DFT results

[r²SCAN+rVV10 with HSE06 band edges] P4mm barium titanate (110) covered by Cmcm indium(I) iodide (111): valence offset (film less substrate) = 2.96 eV, conduction offset (film less substrate) = 1.09 eV
[r²SCAN+rVV10 with HSE06 band edges] Pnnm ruthenium diphosphide (101) covered by P-4m2 InGaP2(100) [zincblende (110)]: valence offset (film less substrate) = -0.363 eV, conduction offset (film less substrate) = 0.371 eV
[r²SCAN+rVV10 with HSE06 band edges] P-4m2 HgCdTe2(112) [zincblende (110)] covered by P-3m1 magnesium chloride (0001), fit 2: valence offset (film less substrate) = -3.79 eV, conduction offset (film less substrate) = 2.78 eV
[r²SCAN+rVV10 with HSE06 band edges] I41/amd Mg2NF(101) on Pnnm OsAs2(010), fit 2: valence offset (film less substrate) = -0.784 eV, conduction offset (film less substrate) = 1.63 eV
[r²SCAN+rVV10 with HSE06 band edges] C2/m scandium disilicate (010) covered by P-3m1 praseodymium(III) oxide (0001) (remark: 4f levels left out): valence offset (film less substrate) = 0.76 eV, conduction offset (film less substrate) = -0.43 eV
[r²SCAN+rVV10 with HSE06 band edges] Fm-3m zirconia(111) covered by R-3m boron subarsenide (0001): valence offset (film less substrate) = 1.96 eV, conduction offset (film less substrate) = 0.36 eV
[r²SCAN+rVV10 with HSE06 band edges] P63mc GaN(0001)B on R3m MoS2(0001), fit 2: valence offset (film less substrate) = 0.312 eV, conduction offset (film less substrate) = 2.10 eV
[r²SCAN+rVV10 with HSE06 band edges] Immm Na2PtO2(011) on 4H SiC(10-10): valence offset (film less substrate) = 0.78 eV, conduction offset (film less substrate) = 0.83 eV
[HSE06] P-4m2 AlGaAs2(001) [zincblende (100)] covered by F-43m gallium arsenide (100), fit 4 (remark: not checked against measurements): valence offset (film less substrate) = 0.25 eV, conduction offset (film less substrate) = -0.18 eV; vs lab value: the interface of GaAs with Ga0.5Al0.5As: valence band offset = 210 meV (in size, deduced from two-dimensional hole gas at modulation-doped heterojunction)
[r²SCAN+rVV10 with HSE06 band edges] Pnma lanthanum yttrium oxide (100) covered by P6_3/mmc tungsten diselenide (0001): valence offset (film less substrate) = 1.37 eV, conduction offset (film less substrate) = -3.57 eV
[r²SCAN+rVV10 with HSE06 band edges] R-3m YOF(0001) on P42/mnm TiO2(110): valence offset (film less substrate) = -0.35 eV, conduction offset (film less substrate) = 2.94 eV
[r²SCAN+rVV10] I-42d copper indium diselenide (101) covered by P6_3mc cadmium sulfide (10-10) (remark: this method missed its lab check): valence offset (film less substrate) = -1.53 eV, conduction offset (film less substrate) = 0.05 eV; vs lab value: the interface of CdS with CuInSe2: valence band offset = 0.8 eV (in size, single crystal, (011) face, 298 K, unreacted interface, CdS deposited at room temperature on cleaved face, photoemission), conduction band offset = 0.31 eV (in size, (001) face, CdS on decapped CuInSe2(001), photoemission)